crystal  symmetry  case  experimental value  functional  remark  result
rubidium zinc arsenide RbZnAs  #187  -  -  r2SCAN+rVV10  -  theoretical density 4.50 g cm⁻³; energy above the convex hull of competing phases -81 meV per atom; E_coh 2.42 eV/atom
cesium palladium chloride CsPdCl₃  #12  -  -  HSE  -  theoretical density 3.206 g cm⁻³; average distance from each atom to its closest neighbor 2.544 angstrom; lattice constant a 7.895 angstrom; unit-cell edge length b 10.16 angstrom; c-axis length 9.057 angstrom; β (conventional cell) 99.71 deg
ordered In₀.₅Ga₀.₅P  #65  -  -  GGA-PBEsol  -  theoretical density 5.557 g cm⁻³; average distance from each atom to its closest neighbor 2.637 angstrom; lattice constant a 7.042 angstrom; unit-cell edge length b 12.47 angstrom; c-axis length 3.355 angstrom; average distance from the P site to its first coordination shell 3.018 angstrom
cesium tin phosphide Cs₅SnP₃  #14  -  -  r²SCAN  -  theoretical density 4.24 g cm⁻³; energy above the convex hull of competing phases 25 meV per atom; E_coh 2.33 eV/atom
copper palladium selenide CuPdSe₂  #53  -  -  r²SCAN  -  theoretical density 6.36 g cm⁻³
intermetallic Sr₂PdHg  #11  -  -  r2SCAN+rVV10  -  theoretical density 6.71 g cm⁻³; energy above the convex hull of competing phases 4 meV per atom; E_coh 2.84 eV/atom; density of states at the Fermi level 0.65 per eV per atom
ordered CuI₀.₅Br₀.₅  #12  -  -  r²SCAN  -  theoretical density 4.83 g cm⁻³; energy above the convex hull of competing phases 11 meV per atom; E_coh 2.88 eV/atom
ilmenite-type NaNbO3  R-3  -  NaNbO3 (lueshite, Pbcm): density = 4.44 g/cm³  rev-vdW-DF2  -  theoretical density 4.21 g cm⁻³; energy above the convex hull of competing phases -46 meV per atom
ZnAlPS  Pmn21  -  -  r²SCAN  -  theoretical density 3.22 g cm⁻³; energy above the convex hull of competing phases -2 meV per atom; E_coh 3.72 eV/atom
sodium tin selenide Na₂SnSe₃  #14  -  Na2SnSe3 (orthorhombic): density = 3.86 g/cm³ (single crystal, calculated from X-ray cell)  r2SCAN+rVV10  -  theoretical density 4.07 g cm⁻³; energy above the convex hull of competing phases 28 meV per atom; E_coh 3.23 eV/atom
intermetallic Sc₂TiPt₃  #123  -  -  revTPSS  -  theoretical density 11.86 g cm⁻³; density of states at the Fermi level 0.78 per eV per atom
titanium tungsten aluminum carbide Ti₂W₂AlC₃  #187  -  -  r²SCAN  -  theoretical density 9.44 g cm⁻³; energy above the convex hull of competing phases 38 meV per atom; E_coh 7.02 eV/atom; density of states at the Fermi level 0.33 per eV per atom
ruthenium boride RuB₃  #147  spin-restricted  -  r²SCAN  -  theoretical density 6.40 g cm⁻³; E_coh 6.33 eV/atom; density of states at the Fermi level 0.257 per eV per atom
Ta₂TiSiC₄  #156  P3m1 ordering, 20% unlike pairs  -  r²SCAN  -  theoretical density 7.820 g cm⁻³; average distance from each atom to its closest neighbor 2.000 angstrom; lattice constant a 3.287 angstrom; c-axis length 22.06 angstrom
intermetallic In₆GaBi₂  #12  -  -  r2SCAN+rVV10  -  theoretical density 8.01 g cm⁻³
amorphous Zn70Zr22In8 oxide  -  -  -  r2SCAN+rVV10  a learned potential made the glass  mass per unit volume 5.60 g cm⁻³
ScZn2Ge3  I4/mmm  -  -  r²SCAN  -  theoretical density 5.84 g cm⁻³; energy above the convex hull of competing phases 132 meV per atom; E_coh 3.29 eV/atom; density of states at the Fermi level 0.34 per eV per atom
glassy (Ta₂O₅)₀.₃₈₁(SiO₂)₀.₂₈₄(Al₂O₃)₀.₁₁₂(TiO₂)₀.₂₂₄  -  -  -  r2SCAN+rVV10  a learned potential made the glass  mass per unit volume 5.59 g cm⁻³
CsBiO2  C2/c  -  -  r²SCAN  -  theoretical density 6.32 g cm⁻³; energy above the convex hull of competing phases -16 meV per atom; E_coh 3.62 eV/atom
KLaI4  P4/mmm  -  -  HSE  -  theoretical density 4.345 g cm⁻³; average distance from each atom to its closest neighbor 3.413 angstrom; lattice constant a 5.578 angstrom; c-axis length 8.422 angstrom; I-site bond length averaged over the 9 nearest neighbours 3.729 angstrom
iron boride Fe₅B₂  #65  -  -  r²SCAN  -  theoretical density 7.36 g cm⁻³; energy above the convex hull of competing phases 22 meV per atom; E_coh 5.28 eV/atom; density of states at the Fermi level 0.35 per eV per atom
Mn3Ga  I4/mmm  -  density = 7184 kg/m³ (tetragonal, 300 K, from X-ray cell)  r²SCAN  -  theoretical density 6.76 g cm⁻³; energy above the convex hull of competing phases 9 meV per atom; E_coh 3.29 eV/atom
AlIrI₂Br₄  #2  -  -  r2SCAN+rVV10  -  theoretical density 4.99 g cm⁻³; energy above the convex hull of competing phases 27 meV per atom; E_coh 3.25 eV/atom
manganese tantalum gallium carbide MnTaGaC  #164  -  -  r²SCAN  -  theoretical density 10.26 g cm⁻³; average distance from each atom to its closest neighbor 2.232 angstrom; lattice constant a 3.027 angstrom; c-axis length 12.96 angstrom; Mn-site bond length averaged over the 3 nearest neighbours 2.011 angstrom
ZnP₄O₁₁  #14  -  -  r²SCAN  -  theoretical density 2.92 g cm⁻³
bismuth indium selenide BiInSe₃  #40  -  -  rev-vdW-DF2  -  theoretical density 5.98 g cm⁻³; energy above the convex hull of competing phases 29 meV per atom
Ag2CdSiTe4  I-42m  -  -  r2SCAN+rVV10  -  theoretical density 5.81 g cm⁻³; energy above the convex hull of competing phases 13 meV per atom; E_coh 2.99 eV/atom
aluminum oxide Al₂O₃  #12  -  Al2O3 (corundum, R-3c): density = 3.9 g/cm³ (sapphire)  r²SCAN  -  theoretical density 3.742 g cm⁻³; average distance from each atom to its closest neighbor 1.802 angstrom; lattice constant a 13.73 angstrom; unit-cell edge length b 2.896 angstrom; c-axis length 7.155 angstrom; β (conventional cell) 107.4 deg
gadolinium aluminum oxide GdAlO₂  #123  -  -  r²SCAN  -  theoretical density 7.39 g cm⁻³; energy above the convex hull of competing phases 327 meV per atom; E_coh 6.09 eV/atom; density of states at the Fermi level 0.02 per eV per atom
scandium hafnium nitride ScHf₃N₅  #63  -  -  r²SCAN  -  theoretical density 10.17 g cm⁻³; energy above the convex hull of competing phases 23 meV per atom; E_coh 7.15 eV/atom
NbMo4Ni4P4  I4/m  -  -  r²SCAN  -  theoretical density 8.45 g cm⁻³; energy above the convex hull of competing phases 26 meV per atom; E_coh 5.29 eV/atom; density of states at the Fermi level 0.42 per eV per atom
GeSe₃S  #40  -  -  r2SCAN+rVV10  -  theoretical density 4.10 g cm⁻³; energy above the convex hull of competing phases 41 meV per atom; E_coh 3.22 eV/atom